First-principles data

With r²SCAN, we obtain for Co6GaSc12 [No. 204] a number of electrons per f.u. not assigned to any atom of 1.17.
With r²SCAN, we obtain for MgY3 [No. 123] a number of electrons per f.u. not assigned to any atom of 0.07.